First-principles data

Task: estimate the r2SCAN with HSE06 band edges result for Mg on Sc's site in SrCuScSe2S in Cmcm.
Answer: transition level above valence band (0/-1) 0.02 eV and transition level below conduction band (0/-1) 1.59 eV

Task: estimate the r²SCAN result for chalcopyrite MgSiP2 in I-42d.
Answer: refractive indices for light polarised (across c) 2.760 and refractive indices for light polarised (along c) 2.815

Q: What does r²SCAN give for Y3ScRu4 in P4/mmm, tetragonal?
A: The states at the Fermi level per eV per atom of its element (Y 4d) is 0.39, the states at the Fermi level per eV per atom of its element (Sc 3d) is 0.34 and the states at the Fermi level per eV per atom of its element (Ru 4d) is 0.70.

Task: estimate the r²SCAN result for CaMg3Ge2 in C2/m.
Answer: volume 22 Å³ per atom

Q: What does r²SCAN give for Na3MnV2Se6 in C2/m, monoclinic?
A: The site moments (Mn) is 3.84 μB and the site moments (V) is 1.96 μB.

Task: estimate the r2SCAN+rVV10 result for Ba2AlSnSe5 in Cmc21.
Answer: field gradient Vzz (Al) -1.29 ×10²¹ V/m², field gradient's asymmetry (Al) 0.53, quadrupole coupling size (Al) 4.57 MHz, highest NQR line (Al) 1.31 MHz, field gradient Vzz (Sn) -5.19 ×10²¹ V/m² and field gradient's asymmetry (Sn) 0.41

Q: What does r²SCAN give for Sr2EuRuO6 in P2_1/c, monoclinic?
A: The field gradient Vzz (Sr) is -4.51 ×10²¹ V/m², the field gradient's asymmetry (Sr) is 0.29, the quadrupole coupling size (Sr) is 33.3 MHz, the highest NQR line (Sr) is 5.51 MHz, the field gradient Vzz (Ru) is -1.06 ×10²¹ V/m² and the field gradient's asymmetry (Ru) is 0.32.

Task: estimate the r2SCAN+rVV10 result for CsZnNpTe3 in Cmcm, orthorhombic.
Answer: hole mass (along a) 0.21 m_e, hole mass (along b) 6.4 m_e and hole mass (along c) 14 m_e

Q: What does r²SCAN give for BaZnAg2Ga in I4mm?
A: The volume is 23 Å³ per atom.

Q: What does r²SCAN give for YCuPb in P6_3mc, hexagonal?
A: The volume is 22 Å³ per atom.

Q: What does r²SCAN give for NiPd3Ge4 in Pm, monoclinic?
A: The calculated band gap is 0.0 eV.

Q: What does r2SCAN+U give for Rb2NpF7 in C2/c, monoclinic?
A: The field gradient Vzz (Rb) is -2.51 ×10²¹ V/m², the field gradient's asymmetry (Rb) is 0.96, the quadrupole coupling size (Rb) is 8.11 MHz and the highest NQR line (Rb) is 4.63 MHz.

Q: What does r²SCAN give for YMo4N5 in Pmma, orthorhombic?
A: The energy of formation is -0.9 eV per atom.

Q: What does r²SCAN give for SrScAsH2 in Cmcm (at 300 K)?
A: The lattice thermal conductivity within one 100 nm grain (a) is 9.9 W/(m K), the lattice thermal conductivity within one 100 nm grain (b) is 4.3 W/(m K) and the lattice thermal conductivity within one 100 nm grain (c) is 7.6 W/(m K).

Q: What does r²SCAN give for AuZn6Ga12 in R-3, rhombohedral?
A: The electrons per atom (filled shells, Au 5d) is 9.5, the band centre from the Fermi level (filled shells, Au 5d) is -5.31 eV, the electrons per atom (filled shells, Zn 3d) is 9.9, the band centre from the Fermi level (filled shells, Zn 3d) is -7.84 eV, the electrons per atom (filled shells, Ga 4s) is 1.3 and the band centre from the Fermi level (filled shells, Ga 4s) is -6.23 eV.

Task: estimate the r²SCAN result for Ni4ZnAl3 in P4/mmm, tetragonal.
Answer: wavelength (dip in reflectance) 490 nm and reflectance (dip in reflectance) 38 %